Computed values

compound	space group	system	measured	theory	remark	result
CNH6F	R3m	+1.5% biaxial strain in the (0001) plane, other dimensions held	-	HSE06+D3	-	average nearest-neighbour interatomic distance 1.129 Å; minimum first-shell coordination distance d_min of F 1.617 Å; longest F bond length in the first coordination shell 1.617 Å
Cs2CrVS4	Fddd, orthorhombic	-	-	r²SCAN+rVV10	-	m*_DOS (electrons) 5.0 m0; effective density of states in the conduction band at room temperature 2.8e+20 cm⁻³; gap to the next-higher conduction band in the same spin channel 0.00 eV; spin splitting between the conduction band edges 0.01 eV; valence-band hole effective mass 2.0 m0; hole DOS effective mass 1.7 m0
Lu2Ta2O7	Fd-3m	-	-	r²SCAN	-	Ta NQCC (absolute value) 1937 MHz; frequency of the uppermost Ta NQR line 415 MHz
alpha-Zr(SO4)2	-	-	-	r²SCAN	-	lattice thermal conductivity along the a axis at room temperature from the Boltzmann transport equation with r2SCAN 1.26 W/m-K; κ_lat,b (300 K, BTE, r2SCAN) 1.49 W/m-K; lattice contribution to the c-axis thermal conductivity at room temperature from Boltzmann transport theory at the r2SCAN level 1.21 W/m-K; Λ at κ_cum/κL = 0.5 (r2SCAN phonon BTE, 300 K) 2.4 nm; isotope-pure κph at room temperature, averaged over directions (BTE, r2SCAN) 1.33 W/m-K; Γ_4ph/Γ_total of heat-carrying phonons at room temperature (r2SCAN, BTE) 28.5 %
(30-31) CeRu3B2 surface	P6/mmm, hexagonal	-	-	r²SCAN	-	surface energy σ 2.27 J/m2
Pt2O3F2	P-1, triclinic	-	-	r²SCAN	-	Pt 5d partial density of states at the Fermi level per eV per Pt atom 0.48; O 2p partial density of states at the Fermi level per eV per O atom 0.29; F 2p partial density of states at the Fermi level per eV per F atom 0.068
P42/mnm MgF2(100) on P4/nmm BaHfN2(001)	-	-	-	r²SCAN+rVV10	-	W_sep 0.284 J/m2; closest atomic contact across the interface 2.78 Å; interfacial dipole shift 0.363 eV
Nb2N	Pnnm, orthorhombic	-	Nb2N (hexagonal, P63/mmc): formation enthalpy -253.1 kJ/mol (298 K)	r²SCAN	-	formation energy per atom -1.02 eV/atom
CoCu6Al7	P2/m, monoclinic	+1.5% biaxial strain in the (001) plane	-	r²SCAN+rVV10	doubtful: the k-mesh, or the interpolation on it, may be too coarse	electronic density of states near the Fermi level (within about 0.4 eV) 0.249 states/eV per atom
Ta3Ru	Pm-3n	99Ru Mössbauer spectrum	-	r²SCAN	-	ruthenium isomer shift referenced to metallic ruthenium 0.11 mm/s; Ru quadrupole interaction eQV_zz 0.00 mm/s
CsMgNpTe3	Cmcm, orthorhombic	-	-	r²SCAN+rVV10	-	mean atomic volume 38.6 Å3/atom
K2Co3ScF12	C2/m	-	-	r²SCAN+U shifted to the HSE06 gap	-	refractive index (589 nm, 23° from c) 1.44; refractive index at 589 nm in a direction 11° from the a axis 1.56; refractive index along the b axis at 589 nm 1.66
Co3In2O8	C2/m	(100) surface, ending in In over 4 O	-	r²SCAN	-	scalar surface stress ½ Tr f (positive if tensile) -4.3 N/m
FrNd(SO4)2	P-3, trigonal	-	-	r²SCAN	-	me* in the ab plane 1.6 m0; electron effective mass along [001] 3.2 m0
Mn3Sn2Se2	R-3m, rhombohedral	-	-	r²SCAN	-	stiffness coefficient c11 72.8 GPa; stiffness coefficient c12 19.7 GPa; stiffness coefficient c13 32.5 GPa; stiffness coefficient c33 116 GPa; stiffness coefficient c44 30.3 GPa; stiffness coefficient c14 -2.0 GPa
PbAc2S4	I-42d, tetragonal	-	-	r²SCAN+rVV10	-	effective mass of electrons 0.45 m0